La3P2S [No. 164] by r²SCAN+rVV10 -> formation energy from the elements -2.08 eV atom⁻¹
Rb3PdH5 [No. 127], rubidium on the palladium site (RbPd), in equilibrium with the host's decomposition products by r²SCAN with HSE06 band edges -> defect formation enthalpy with the Fermi energy at midgap 1.57 eV
Ni2Cu7Zn3 [No. 139] by r²SCAN (remark: metallic, and in good metals electrons carry most of the heat) -> K/G 2.87, longitudinal sound velocity 5.09 km/s, sound velocity vT (shear mode) 2.48 km/s, mean sound velocity vm 2.79 km/s, Debye temperature 366 K, minimum lattice thermal conductivity 1.1 W/(m·K)
AgNiF5 [C2/c] by HSE06 -> size of the largest magnetic moment inside any nickel atomic sphere 1.71 Bohr magnetons
Mg4MnCd3S4Te4 [No. 8] by SevenNet-0 (machine-learned potential) -> average volume per atom 28.9 Å³ per atom
NaPaO3 [No. 62], helium in an interstitial position (He_{i}) by r²SCAN -> change in total magnetic moment of the cell on adding one He atom 0.00 Bohr magnetons
CaMg3Ga2 [No. 71] by r²SCAN -> product of resistivity and electron mean free path along the least favourable axis 31.0 ×10⁻¹⁶ Ω m²
tetragonal Mo5Si3(100)/marcasite-type CuSe2(010) interface by r²SCAN+rVV10 -> work of separation (WoS) 2.81 J m⁻², closest atomic contact across the interface 2.29 angstrom, work function difference (Mo5Si3 minus CuSe2) -0.915 eV